Computed values

aluminum antimonide by QSGW with the vertex -> band gap by QSGW with the vertex 2.05 eV, least direct gap by QSGW with the vertex 2.43 eV [expt.: band gap = 1.6 eV (300 K), smallest direct gap = 2.2 eV (Gamma-point gap)]